DFT results

1. ZnSnSb₂(100) [I4̄2d]/MgSe(100) [Fm3̄m] heterojunction: r²SCAN+rVV10 with HSE06 band edges valence-band edge of the film above that of the substrate 0.95 eV, conduction-band edge of the film above that of the substrate -1.22 eV